Computed values

- ScPdSn4 in I4/mcm: r²SCAN calculated E_gap with SO coupling 0.00 eV